Within r²SCAN, zirconium sulfate [P3̄m1] is found to have a cell volume V of 147.5 Å³ and a number of atoms in the cell of 11.